Computed values

r²SCAN run on amorphous Fe67Nb20B13 (remark: a learned potential made the glass) finished: vibrational specific heat (harmonic, T = 100 K) = 0.221 kJ/(kg K), vibrational specific heat (harmonic, T = 150 K) = 0.301 kJ/(kg K), vibrational specific heat (harmonic, T = 200 K) = 0.345 kJ/(kg K), vibrational specific heat (harmonic, T = 250 K) = 0.372 kJ/(kg K), vibrational specific heat (harmonic, T = 300 K) = 0.389 kJ/(kg K), vibrational specific heat (harmonic, T = 400 K) = 0.408 kJ/(kg K)
r2SCAN+rVV10 run on amorphous 71.8HfO2-14.7La2O3-13.5Al2O3 (mol%) (remark: a learned potential made the glass) finished: vibrational specific heat (harmonic, T = 500 K) = 0.373 kJ/(kg K), vibrational specific heat (harmonic, T = 600 K) = 0.385 kJ/(kg K)
r2SCAN+rVV10 run on a-Si30N22H48 (density 2.353 g/cm³) (remark: a learned potential made the glass; the glass is under strong stress) finished: vibrational specific heat (harmonic, T = 500 K) = 1.31 kJ/(kg K), vibrational specific heat (harmonic, T = 600 K) = 1.45 kJ/(kg K)
r2SCAN+rVV10 run on a-B64N7H29 (density 2.025 g/cm³) (remark: a learned potential made the glass) finished: vibrational specific heat (harmonic, T = 100 K) = 0.182 kJ/(kg K), vibrational specific heat (harmonic, T = 150 K) = 0.404 kJ/(kg K), vibrational specific heat (harmonic, T = 200 K) = 0.668 kJ/(kg K), vibrational specific heat (harmonic, T = 250 K) = 0.938 kJ/(kg K), vibrational specific heat (harmonic, T = 300 K) = 1.19 kJ/(kg K), vibrational specific heat (harmonic, T = 400 K) = 1.60 kJ/(kg K)